{"compound": "BaTa2O6 (barium metatantalate)", "space_group": "No. 162", "system": "at 600 K", "method": "DFT-r2SCAN", "median velocity of phonons carrying heat along the best-conducting direction [km s⁻¹]": 1.8, "median lifetime of heat-carrying phonons along the direction of highest thermal conductivity [ps]": 2.3}
{"compound": "Sr2NbWN5", "space_group": "No. 36", "system": "at 300 K", "method": "DFT-r2SCAN", "median phonon group velocity (heat-carrying modes, minimum-κ direction) [km s⁻¹]": 2.1, "median relaxation time of heat-carrying phonons along the lowest-κ direction [ps]": 12}
{"compound": "ordered MoSe0.5S1.5", "space_group": "No. 156", "system": "at 300 K", "method": "r2SCAN+rVV10", "median phonon group velocity (heat-carrying modes, minimum-κ direction) [km s⁻¹]": 1.6, "median relaxation time of heat-carrying phonons along the lowest-κ direction [ps]": 96}
{"compound": "CrPSe4", "space_group": "No. 12", "system": "at 300 K", "method": "r2SCAN+rVV10", "median phonon group velocity (heat-carrying modes, minimum-κ direction) [km s⁻¹]": 1.2, "median relaxation time of heat-carrying phonons along the lowest-κ direction [ps]": 52}
{"compound": "Ca2ZnBiAs", "space_group": "No. 11", "system": "at 300 K", "method": "r2SCAN+rVV10", "median phonon group velocity (heat-carrying modes, minimum-κ direction) [km s⁻¹]": 1.1, "median relaxation time of heat-carrying phonons along the lowest-κ direction [ps]": 13}
{"compound": "B19 WIr", "system": "at 600 K", "method": "DFT-r2SCAN", "median phonon group velocity (heat-carrying modes, minimum-κ direction) [km s⁻¹]": 1.4, "median relaxation time of heat-carrying phonons along the lowest-κ direction [ps]": 15}
{"compound": "2H-tungsten(IV) selenide", "space_group": "No. 194", "system": "at 300 K", "method": "r2SCAN+rVV10", "median velocity of phonons carrying heat along the best-conducting direction [km s⁻¹]": 2.2, "median lifetime of heat-carrying phonons along the direction of highest thermal conductivity [ps]": 48}
{"compound": "MoSeS", "space_group": "P-6m2", "system": "at 600 K", "method": "r2SCAN+rVV10", "median velocity of phonons carrying heat along the best-conducting direction [km s⁻¹]": 2.9, "median lifetime of heat-carrying phonons along the direction of highest thermal conductivity [ps]": 16}
{"compound": "SrGa2S4 (strontium gallium sulfide)", "space_group": "No. 66", "system": "at 600 K", "method": "DFT-r2SCAN", "median phonon group velocity (heat-carrying modes, minimum-κ direction) [km s⁻¹]": 1.8, "median relaxation time of heat-carrying phonons along the lowest-κ direction [ps]": 7.4}
{"compound": "In2(HPO3)3 (indium(III) phosphite)", "space_group": "No. 176", "system": "at 300 K", "method": "DFT-r2SCAN", "median heat-carrier speed [km s⁻¹]": 2.3}
{"compound": "MgNb2S4", "space_group": "No. 58", "system": "at 300 K", "method": "DFT-r2SCAN", "median velocity of phonons carrying heat along the best-conducting direction [km s⁻¹]": 2.8, "median lifetime of heat-carrying phonons along the direction of highest thermal conductivity [ps]": 12}
{"compound": "YbOCl", "space_group": "R-3m", "system": "at 300 K", "method": "r2SCAN+rVV10", "median velocity of phonons carrying heat along the best-conducting direction [km s⁻¹]": 2.0, "median lifetime of heat-carrying phonons along the direction of highest thermal conductivity [ps]": 19}
{"compound": "TaTe4 (tantalum tetratelluride)", "space_group": "No. 130", "system": "at 600 K", "method": "r2SCAN+rVV10", "median phonon group velocity (heat-carrying modes, minimum-κ direction) [km s⁻¹]": 1.3, "median relaxation time of heat-carrying phonons along the lowest-κ direction [ps]": 15}
{"compound": "V3MoS8", "space_group": "No. 8", "system": "at 300 K", "method": "r2SCAN+rVV10", "median velocity of phonons carrying heat along the best-conducting direction [km s⁻¹]": 3.3, "median lifetime of heat-carrying phonons along the direction of highest thermal conductivity [ps]": 17}
{"compound": "SrSiO3", "space_group": "Pna21", "system": "at 300 K", "method": "DFT-r2SCAN", "median phonon group velocity (heat-carrying modes, minimum-κ direction) [km s⁻¹]": 2.1, "median relaxation time of heat-carrying phonons along the lowest-κ direction [ps]": 11}
{"compound": "La2Cl5", "space_group": "No. 11", "system": "at 600 K", "method": "r2SCAN+rVV10", "median velocity of phonons carrying heat along the best-conducting direction [km s⁻¹]": 1.7, "median lifetime of heat-carrying phonons along the direction of highest thermal conductivity [ps]": 4.7}
{"compound": "MnPtSe4", "space_group": "No. 12", "system": "at 300 K", "method": "r2SCAN+rVV10", "median phonon group velocity (heat-carrying modes, minimum-κ direction) [km s⁻¹]": 0.61, "median relaxation time of heat-carrying phonons along the lowest-κ direction [ps]": 29}
{"compound": "alpha-hafnium oxyphosphate", "system": "at 300 K", "method": "DFT-r2SCAN", "median phonon group velocity (heat-carrying modes, minimum-κ direction) [km s⁻¹]": 1.6, "median relaxation time of heat-carrying phonons along the lowest-κ direction [ps]": 19}
{"compound": "1T-zirconium disulphide", "system": "at 300 K", "method": "r2SCAN+rVV10", "median phonon group velocity (heat-carrying modes, minimum-κ direction) [km s⁻¹]": 1.8, "median relaxation time of heat-carrying phonons along the lowest-κ direction [ps]": 63}
{"compound": "MnTa2S6", "space_group": "No. 12", "system": "at 600 K", "method": "r2SCAN+rVV10", "median velocity of phonons carrying heat along the best-conducting direction [km s⁻¹]": 2.7, "median lifetime of heat-carrying phonons along the direction of highest thermal conductivity [ps]": 12}
{"compound": "Li3Ga(BO3)2", "space_group": "No. 2", "system": "at 300 K", "method": "DFT-r2SCAN", "median velocity of phonons carrying heat along the best-conducting direction [km s⁻¹]": 2.9, "median lifetime of heat-carrying phonons along the direction of highest thermal conductivity [ps]": 7.8}
{"compound": "CsFe2S3", "space_group": "No. 63", "system": "at 600 K", "method": "r2SCAN+rVV10", "median velocity of phonons carrying heat along the best-conducting direction [km s⁻¹]": 2.2, "median lifetime of heat-carrying phonons along the direction of highest thermal conductivity [ps]": 2.0}
{"compound": "K4Ru2OCl10 (tetrapotassium decachloro-μ-oxodiruthenate)", "space_group": "No. 139", "system": "at 300 K", "method": "r2SCAN+rVV10", "median heat-carrier speed [km s⁻¹]": 1.8}
{"compound": "CrSbSe4", "space_group": "No. 12", "system": "at 300 K", "method": "r2SCAN+rVV10", "median phonon group velocity (heat-carrying modes, minimum-κ direction) [km s⁻¹]": 1.3, "median relaxation time of heat-carrying phonons along the lowest-κ direction [ps]": 66}